Computed values

Within r²SCAN, MgZn2-type TmRu2 (remark: 4f moments left out) is found to have a magnetic moment of 0.0 μB/atom.

Within r²SCAN, Sr2Ag4ZnGa3 (P-4m2, tetragonal) is found to have a reflectance (450 nm) of 68 %, a reflectance (550 nm) of 74 %, a reflectance (633 nm) of 75 % and a reflectance (650 nm) of 75 %.